Simulation summary

formula; symmetry; theory; remark; result
rhombohedral NaTi₂Cr₆O₁₃; R3̄, No. 148; PBE+U; another spin order may be lower; magnetic moment per formula unit 19.01 μB
monoclinic GaV₃O₈; Cm, No. 8; HSE06; -; net moment 0.00 μB/formula unit